compound  space group  method  result
KPb2InCl6  R3  r²SCAN+rVV10  ab-plane effective electron mass 3.1 mₑ; effective mass of electrons along the crystallographic c axis 1.3 mₑ
UAgCsTe3  Cmcm  r²SCAN+rVV10  effective mass of electrons along the crystallographic c axis 1.5 mₑ; me*[100] 1.8 mₑ